DFT results

MgSnZn2O4 (Cm); r2SCAN; unit cell volume (16 atoms) 208.8 Å³